According to r²SCAN+U, MnAsO2 (P-1) has a magnitude of the As quadrupole coupling constant of 180 MHz, a highest-frequency As NQR line of 89.9 MHz, a main component Vzz of the EFG tensor at O of 4.37 ×10²¹ V/m², an EFG asymmetry parameter η at the O site of 0.75, a magnitude of the O quadrupole coupling constant of 2.70 MHz and a highest-frequency O NQR line of 0.746 MHz.

At the DFT-r2SCAN level, Ca4GaP (P4/mmm) shows a magnitude of the Ga quadrupole coupling constant of 15.7 MHz, a highest-frequency Ga NQR line of 7.84 MHz, a main component Vzz of the EFG tensor at P of -0.87 ×10²¹ V/m² and an EFG asymmetry parameter η at the P site of 0.00.

According to DFT-r2SCAN, HfTi2NbC4 (P2/m) has a magnitude of the Nb quadrupole coupling constant of 13.6 MHz and a highest-frequency Nb NQR line of 2.23 MHz.

At the DFT-r2SCAN level, CsK2BO3 (Pmmn) shows a magnitude of the K quadrupole coupling constant of 3.01 MHz, a highest-frequency K NQR line of 1.61 MHz, a main component Vzz of the EFG tensor at B of 2.62 ×10²¹ V/m², an EFG asymmetry parameter η at the B site of 0.09, a magnitude of the B quadrupole coupling constant of 2.57 MHz and a highest-frequency B NQR line of 1.29 MHz.

At the DFT-r2SCAN level, Fr2TlZrOF5 (I4mm) shows a magnitude of the Zr quadrupole coupling constant of 50.7 MHz, a highest-frequency Zr NQR line of 15.2 MHz, a main component Vzz of the EFG tensor at O of -2.32 ×10²¹ V/m², an EFG asymmetry parameter η at the O site of 0.00, a magnitude of the O quadrupole coupling constant of 1.44 MHz and a highest-frequency O NQR line of 0.431 MHz.

At the DFT-r2SCAN level, Cu2CoGeSe4 (Pmn2_1) shows a magnitude of the Co quadrupole coupling constant of 19.7 MHz, a highest-frequency Co NQR line of 4.18 MHz, a main component Vzz of the EFG tensor at Ge of 0.79 ×10²¹ V/m², an EFG asymmetry parameter η at the Ge site of 0.51, a magnitude of the Ge quadrupole coupling constant of 3.72 MHz and a highest-frequency Ge NQR line of 0.607 MHz.

According to DFT-r2SCAN, Sc2HfCo (Pnma) has a magnitude of the Hf quadrupole coupling constant of 1175 MHz, a highest-frequency Hf NQR line of 250 MHz, a main component Vzz of the EFG tensor at Co of -7.45 ×10²¹ V/m², an EFG asymmetry parameter η at the Co site of 0.98, a magnitude of the Co quadrupole coupling constant of 75.7 MHz and a highest-frequency Co NQR line of 14.5 MHz.

According to DFT-r2SCAN, ScGaO3 (R-3) has a magnitude of the Ga quadrupole coupling constant of 9.25 MHz, a highest-frequency Ga NQR line of 4.63 MHz, a main component Vzz of the EFG tensor at O of -4.41 ×10²¹ V/m², an EFG asymmetry parameter η at the O site of 0.86, a magnitude of the O quadrupole coupling constant of 2.73 MHz and a highest-frequency O NQR line of 0.739 MHz.

According to r²SCAN+rVV10, ordered Cs0.5Na0.5AgCl2 (I222) has a magnitude of the Na quadrupole coupling constant of 0.526 MHz, a highest-frequency Na NQR line of 0.268 MHz, a main component Vzz of the EFG tensor at Ag of -16.1 ×10²¹ V/m², an EFG asymmetry parameter η at the Ag site of 0.32, a main component Vzz of the EFG tensor at Cl of 10.7 ×10²¹ V/m² and an EFG asymmetry parameter η at the Cl site of 0.21.

According to r²SCAN+U+rVV10, Tl2CdMnCl6 (R-3) has a magnitude of the Mn quadrupole coupling constant of 3.26 MHz, a highest-frequency Mn NQR line of 0.978 MHz, a main component Vzz of the EFG tensor at Cl of 9.53 ×10²¹ V/m², an EFG asymmetry parameter η at the Cl site of 0.07, a magnitude of the Cl quadrupole coupling constant of 18.8 MHz and a highest-frequency Cl NQR line of 9.42 MHz.

According to r²SCAN+U, RbMnPuBr6 (P-31c) has a magnitude of the Mn quadrupole coupling constant of 2.56 MHz, a highest-frequency Mn NQR line of 0.730 MHz, a main component Vzz of the EFG tensor at Br of -11.4 ×10²¹ V/m², an EFG asymmetry parameter η at the Br site of 0.40, a magnitude of the Br quadrupole coupling constant of 84.9 MHz and a highest-frequency Br NQR line of 43.6 MHz.

According to DFT-r2SCAN, BaGeB2Se6 (P1) has a magnitude of the Ge quadrupole coupling constant of 10.2 MHz and a highest-frequency Ge NQR line of 1.67 MHz.

At the DFT-r2SCAN level, Sc2Mg3Ru (P4/mmm) shows a magnitude of the Ru quadrupole coupling constant of 74.9 MHz and a highest-frequency Ru NQR line of 22.5 MHz.

At the r²SCAN+rVV10 level, ordered CuIn0.5Al0.5Te2 (I-42m) shows a magnitude of the In quadrupole coupling constant of 19.4 MHz, a highest-frequency In NQR line of 3.24 MHz, a main component Vzz of the EFG tensor at Al of -0.37 ×10²¹ V/m², an EFG asymmetry parameter η at the Al site of 0.00, a magnitude of the Al quadrupole coupling constant of 1.30 MHz and a highest-frequency Al NQR line of 0.389 MHz.

At the DFT-r2SCAN level, V2Pd6Zn (Fmmm) shows a magnitude of the Zn quadrupole coupling constant of 3.65 MHz and a highest-frequency Zn NQR line of 1.00 MHz.

At the DFT-r2SCAN level, Ti3Nb2Ge3 (P63/mcm) shows a magnitude of the Nb quadrupole coupling constant of 30.6 MHz, a highest-frequency Nb NQR line of 5.09 MHz, a main component Vzz of the EFG tensor at Ge of 6.69 ×10²¹ V/m², an EFG asymmetry parameter η at the Ge site of 0.95, a magnitude of the Ge quadrupole coupling constant of 31.7 MHz and a highest-frequency Ge NQR line of 4.88 MHz.

At the DFT-r2SCAN level, chromium nitride (I4_1md) shows a magnitude of the N quadrupole coupling constant of 0.410 MHz and a highest-frequency N NQR line of 0.393 MHz.

According to r²SCAN+U+rVV10, InVI4 (C2/m) has a magnitude of the V quadrupole coupling constant of 0.581 MHz and a highest-frequency V NQR line of 0.124 MHz.

At the DFT-r2SCAN level, Ta2Ir2In (P4/mbm) shows a magnitude of the In quadrupole coupling constant of 5.48 MHz and a highest-frequency In NQR line of 0.913 MHz.

According to DFT-r2SCAN, Sc2Ni4Pd2B (P4/mmm) has a magnitude of the Pd quadrupole coupling constant of 149 MHz, a highest-frequency Pd NQR line of 44.3 MHz, a main component Vzz of the EFG tensor at B of -0.17 ×10²¹ V/m², an EFG asymmetry parameter η at the B site of 0.00, a magnitude of the B quadrupole coupling constant of 0.167 MHz and a highest-frequency B NQR line of 0.083 MHz.

At the DFT-r2SCAN level, LaHf2Fe9 (R-3m) shows a magnitude of the Hf quadrupole coupling constant of 383 MHz and a highest-frequency Hf NQR line of 82.1 MHz.

According to DFT-r2SCAN, Mo5B2As (I4/mcm) has a magnitude of the As quadrupole coupling constant of 54.6 MHz and a highest-frequency As NQR line of 27.3 MHz.

At the DFT-r2SCAN level, MgZrMoO6 (P4_2nm) shows a magnitude of the Zr quadrupole coupling constant of 21.3 MHz, a highest-frequency Zr NQR line of 6.25 MHz, a main component Vzz of the EFG tensor at Mo of -3.59 ×10²¹ V/m², an EFG asymmetry parameter η at the Mo site of 0.31, a magnitude of the Mo quadrupole coupling constant of 1.91 MHz and a highest-frequency Mo NQR line of 0.562 MHz.

According to DFT-r2SCAN, Y8CP3S3 (R-3m) has a magnitude of the S quadrupole coupling constant of 1.41 MHz and a highest-frequency S NQR line of 0.729 MHz.

According to r²SCAN+rVV10, NaBiGeCl6 (P4_2nm) has a magnitude of the Bi quadrupole coupling constant of 56.9 MHz, a highest-frequency Bi NQR line of 9.23 MHz, a main component Vzz of the EFG tensor at Ge of -1.19 ×10²¹ V/m², an EFG asymmetry parameter η at the Ge site of 0.23, a magnitude of the Ge quadrupole coupling constant of 5.66 MHz and a highest-frequency Ge NQR line of 0.939 MHz.

According to DFT-r2SCAN, Ti2VC3 (Immm) has a magnitude of the V quadrupole coupling constant of 1.47 MHz and a highest-frequency V NQR line of 0.313 MHz.

At the DFT-r2SCAN level, TaMn2Pd9 (P4/mmm) shows a magnitude of the Mn quadrupole coupling constant of 4.50 MHz and a highest-frequency Mn NQR line of 1.35 MHz.

At the DFT-r2SCAN level, LaNb(PO4)2(SO4) (Cc) shows a magnitude of the Nb quadrupole coupling constant of 65.6 MHz, a highest-frequency Nb NQR line of 10.8 MHz, a main component Vzz of the EFG tensor at S of -3.01 ×10²¹ V/m², an EFG asymmetry parameter η at the S site of 0.41, a magnitude of the S quadrupole coupling constant of 5.05 MHz and a highest-frequency S NQR line of 2.60 MHz.

According to r²SCAN+rVV10, C6H4N2S2 (P2_1/c) has a magnitude of the S quadrupole coupling constant of 26.0 MHz and a highest-frequency S NQR line of 13.5 MHz.

At the DFT-r2SCAN level, ScNbSb (I4/mmm) shows a magnitude of the Nb quadrupole coupling constant of 65.8 MHz, a highest-frequency Nb NQR line of 10.9 MHz, a main component Vzz of the EFG tensor at Sb of -0.08 ×10²¹ V/m², an EFG asymmetry parameter η at the Sb site of 0.00, a magnitude of the Sb quadrupole coupling constant of 1.05 MHz and a highest-frequency Sb NQR line of 0.316 MHz.

According to DFT-r2SCAN, La3WO6Cl3 (P63/m) has a magnitude of the Cl quadrupole coupling constant of 6.55 MHz and a highest-frequency Cl NQR line of 3.41 MHz.

According to DFT-r2SCAN, Zr3NiPt2ZnIn2 (Amm2) has a magnitude of the Zn quadrupole coupling constant of 1.77 MHz, a highest-frequency Zn NQR line of 0.478 MHz, a main component Vzz of the EFG tensor at In of 5.87 ×10²¹ V/m², an EFG asymmetry parameter η at the In site of 0.87, a magnitude of the In quadrupole coupling constant of 110 MHz and a highest-frequency In NQR line of 17.1 MHz.